Simulation summary

YAB (YAB) in No. 155 was studied in r2SCAN meta-GGA, where its a-axis thermal pressure coefficient at room temperature equals 1.8 MPa/K, its ∂Pb/∂T at constant strain at room temperature equals 1.8 MPa/K and its c-axis thermal pressure coefficient at room temperature equals 2.9 MPa/K.
WTe2 in Pmn21 was studied in r2SCAN+rVV10, where its a-axis thermal pressure coefficient at room temperature equals 1.6 MPa/K, its ∂Pb/∂T at constant strain at room temperature equals 1.7 MPa/K and its c-axis thermal pressure coefficient at room temperature equals 0.40 MPa/K.